Simulation summary

1. Rh5 Ta3 (Cmmm, orthorhombic): r²SCAN (remark: metallic, and in good metals electrons carry most of the heat) B/G ratio 2.70, compressional wave velocity 5.19 km/s, v$_t$ 2.59 km/s, mean acoustic wave velocity 2.90 km/s, θ$_D$ 349 K, amorphous limit of the lattice thermal conductivity 0.94 W m-1 K-1
2. HfSn(BO3)2 (R-3): r²SCAN B/G ratio 2.43, compressional wave velocity 5.61 km/s, v$_t$ 2.89 km/s, mean acoustic wave velocity 3.24 km/s, θ$_D$ 421 K, amorphous limit of the lattice thermal conductivity 1.2 W m-1 K-1